DFT results

MgMnPt<sub>2</sub> (Pmmm, No. 47), at 4.5 GPa
functional: PBEsol+SOC
theoretical electronic band gap: 0.00 eV

SrBi<sub>3</sub>CuS<sub>6</sub> (Pmc2<sub>1</sub>, No. 26)
functional: HSE
theoretical electronic band gap: 1.50 eV

LiAcPuO<sub>5</sub> (C2/c, No. 15)
functional: HSE
theoretical electronic band gap: 2.72 eV

Tl<sub>4</sub>Pu<sub>3</sub>TiS<sub>8</sub> (R-3m, No. 166)
functional: HSE
theoretical electronic band gap: 1.82 eV

TiNi2 (Fd-3m), -0.8% uniaxial strain along [001]
functional: HSE
theoretical electronic band gap: 0.00 eV

Na2ZnSiO4 (Pc)
functional: HSE
theoretical electronic band gap: 5.11 eV

Zr2Pt3Si4 (Cmce), (110) surface, 7.6 Å film
functional: HSE
theoretical electronic band gap: 0.00 eV

C<sub>4</sub>H<sub>9</sub>N<sub>7</sub> (P2<sub>1</sub>/m, No. 11), at 4 GPa
functional: HSEsol
theoretical electronic band gap: 6.11 eV

Pb<sub>2</sub>BiAuTe<sub>2</sub>S<sub>3</sub> (Pmmn, No. 59)
functional: HSE
theoretical electronic band gap: 0.00 eV

Ru<sub>4</sub>Al<sub>7</sub>In<sub>5</sub> (Cm, No. 8)
functional: GGA-PBEsol
theoretical electronic band gap: 0.00 eV

NiGeO<sub>2</sub> (P4/nmm, No. 129)
functional: r²SCAN+rVV10
theoretical electronic band gap: 0.00 eV

Zr4SnGe (P4/mcc)
functional: r²SCAN
theoretical electronic band gap: 0.00 eV

La<sub>2</sub>RuLi<sub>3</sub> (R-3m, No. 166), on the lattice of La2RuZn3
functional: HSE
theoretical electronic band gap: 0.00 eV

Zr<sub>6</sub>Co<sub>23</sub> (Fm-3m, No. 225)
functional: r²SCAN
theoretical electronic band gap: 0.00 eV

PtTi<sub>2</sub>Te<sub>6</sub> (P-31m, No. 162)
functional: r²SCAN+rVV10
theoretical electronic band gap: 0.00 eV

Sr2LaV3O9 (C2/m)
functional: HSE
theoretical electronic band gap: 1.32 eV